Simulation summary

- MgZn3O4 in Pmn21, (010) surface: r²SCAN surface IP 6.16 eV